{"formula": "MnFeO3", "sg": "No. 146", "xc": "r2SCAN meta-GGA", "unit cell volume (hexagonal axes) [Å³]": 597.0, "number of atoms in the cell": 60}
{"formula": "YAg2Si2", "sg": "No. 139", "xc": "SCAN+rVV10", "volume of the conventional unit cell (Z = 2) [Å³]": 179.4, "volume per atom [Å³]": 17.94}
{"formula": "CaIrRuGe2", "sg": "No. 119", "xc": "DFT-LDA", "volume of the unit cell [Å³]": 174.3, "number of atoms in the cell": 10}
{"formula": "LaCuO2", "sg": "No. 205", "xc": "DFT (PBE)", "cell volume (16 atoms) [Å³]": 242.7}
{"formula": "CaGaTaO5", "sg": "C2/c", "xc": "DFT (PBEsol)", "volume of the unit cell [Å³]": 413.0, "number of formula units Z": 4}
{"formula": "Ti2PtAg", "sg": "No. 123", "xc": "PET-OMat-S (machine-learned potential)", "unit cell volume (Z = 1) [Å³]": 65.56, "volume per atom [Å³]": 16.39}
{"formula": "ordered RbKSe0.5S0.5", "sg": "No. 31", "xc": "MACE-MPA-0 (machine-learned potential)", "unit cell volume (12 atoms) [Å³]": 419.7}
{"formula": "nickel orthosilicate", "sg": "No. 227", "xc": "LAK", "cell volume (56 atoms) [Å³]": 533.7}
{"formula": "AgSnSiP3", "sg": "P1", "xc": "DFT (PBEsol)", "unit cell volume [Å³]": 129.5, "number of atoms in the cell": 6}
{"formula": "FeCo", "sg": "No. 38", "xc": "HISS", "remark": "doubtful: it relaxed to a cell whose proportions differ from the given one's by over 8%", "unit cell volume [Å³]": 154.8, "number of formula units Z": 6, "volume per atom [Å³]": 12.90}
{"formula": "GaCl2", "sg": "Pnna", "xc": "r²SCAN+rVV10", "volume of the conventional unit cell (24 atoms) [Å³]": 630.2}
{"formula": "germanium dioxide", "sg": "No. 46", "xc": "r2SCAN meta-GGA", "unit cell volume (Z = 8) [Å³]": 461.3}
{"formula": "VNiSi", "sg": "No. 194", "xc": "SOGGA", "conventional cell volume [Å³]": 69.81, "number of atoms in the cell": 6}
{"formula": "Zr6Sn3N2", "sg": "C2/m", "xc": "DFT (PBEsol)", "volume of the conventional unit cell (Z = 2) [Å³]": 413.4, "volume per atom [Å³]": 18.79}
{"formula": "Na2CrSiO4", "sg": "No. 129", "xc": "r²SCAN+U", "volume of the conventional unit cell [Å³]": 217.9, "number of atoms in the cell": 16}
{"formula": "Ru2PtPdNi4", "sg": "No. 25", "xc": "PET-OMAD-S (machine-learned potential)", "cell volume [Å³]": 98.35, "number of atoms in the cell": 8, "volume per atom [Å³]": 12.29}